Computed values

* Sm-type Li: LDA unit cell volume (hexagonal axes, 9 atoms) 169.1 Å³
* Ga3AgP2Se2 (No. 115): vdW-DF3-opt1 unit cell volume (Z = 1) 178.8 Å³
* InBi2SbTe6 (No. 8): PBE+D3(BJ) unit cell volume 643.7 Å³, number of formula units Z 2
* LiNaH2S2 (No. 49): PBE unit cell volume 233.0 Å³, number of formula units Z 2